DFT results

Calculations on Ba$_{2}$Sn$_{3}$O$_{8}$ (C2/m) with SevenNet-l3i5 (machine-learned potential) yield a unit cell volume of 439.0 Å³ and a number of atoms in the cell of 26.